{"formula": "TiSi3C4", "sg": "Pmm2", "case": "ε_biax = +0.5% in the (001) plane", "xc": "r2SCAN", "longest distance from Ti to its first shell of neighbours [Å]": 2.039, "strain normal to the (001) plane [%]": -0.435}